Calculated properties

Within r2SCAN with HSE06 band edges, a F substitutional on Se (FSe) in wurtzite-stannite Cu₂CdSiSe₄ (4b site (0.23, 0.16, 0.64), under growth conditions most favorable to the defect) (remark: further charges may be stable) is found to have a formation energy with Fermi level in mid gap of 1.54 eV.

Sr₂MnGaS₅ in P1, #1 was studied in DFT (r2SCAN), where its energy above hull equals 53 meV/atom, its cohesive energy equals 4.27 eV/atom and its density equals 3.77 g/cm³.

Within r2SCAN+rVV10, K₅H₃Cl₂ in C2/m, #12 is found to have a hole mass (along b) of 3.7 m_e, a hole mass (at 4° from a) of 6.2 m_e and a hole mass (at 4° from the normal to the ab plane) of 20 m_e.

Within DFT (r2SCAN), Sr₃Ga₂Ge₂ in Immm, #71 is found to have a resistivity times mean free path along worst axis of 285 ×10⁻¹⁶ Ω m².

Within DFT (r2SCAN), L12 titanium trialuminide in Pm-3m, #221 is found to have a resistivity at 300 K of 11 μΩ cm. As measured, TiAl3 (phase not stated) has a resistivity of 16.5 μΩ cm (fused sample).

Within DFT (LDA), Nb₃VMo₂Si₄ in Amm2, #38 (remark: doubtful: it includes the strain energy of another functional's geometry) is found to have an energy of mixing from Nb2MoSi2 and V2MoSi2 in the P4/mbm structure of 12.73 meV/atom.

Ca2MnAl2Si4BO16 in P-1 was studied in r2SCAN+U shifted to the HSE06 gap, where its calculated onset above band gap equals 0.01 eV, its onset of direct absorption at 10 per μm equals 1.41 eV, its direct absorption at 589 nm equals 0.00 per μm and its efficiency of an ideal solar cell 0.5 μm thick by direct absorption equals 15.6 %.

TlCuCoCl₄ in I-4, #82 was studied in hybrid DFT (HSE06), where its sizes of the largest moments within atomic spheres (Co) equals 2.61 μB.

Ti₂MnCoPt₂Ga₂ in P-4m2, #115 was studied in DFT (r2SCAN), where its magnetisation equals 0.13 T and its spin polarisation at Fermi level equals -39 %.

Within r2SCAN shifted to the HSE06 gap, Cs₂CeW₃O₁₂ in R-3m, #166 is found to have a refractive index at long wavelengths of 2.15, an electronic permittivity of 4.64, a refractive index at 589 nm of 2.25, a birefringence at long wavelengths of 0.095, a birefringence at 589 nm of 0.111 and a Abbe number of 16.

Within r2SCAN+rVV10, CsRaNbS₄ in P2₁/m, #11 is found to have a mean Bader charge (Cs) of 0.84 e, a mean Bader charge (Ra) of 1.54 e, a mean Bader charge (Nb) of 1.89 e and a mean Bader charge (S) of -1.07 e.

Ba₂AlTe₄ in P2₁/m, #11 was studied in r2SCAN+rVV10 (remark: has imaginary modes; without LO-TO splitting), where its top optical phonon equals 338 cm⁻¹.

Within r2SCAN+rVV10, Ba₂Te₂S₅ in P-1, #2 is found to have a calculated least direct gap of 0.96 eV and a calculated band gap with spin-orbit coupling of 0.75 eV.

Within r2SCAN+rVV10, P-6m2 MoP(0001) on top of I-42d CuGaTe₂(110) is found to have a shortest distance across of 2.56 Å and an interface dipole of -0.639 eV.

CrWMoO₆ in P-31c, #163 was studied in r2SCAN+U, where its bulk modulus equals 197 GPa.

Within DFT (r2SCAN), anatase TiO2 in I41/amd (remark: no self-trapped carrier was found) is found to have an electron self-trapping energy of 0.00 eV.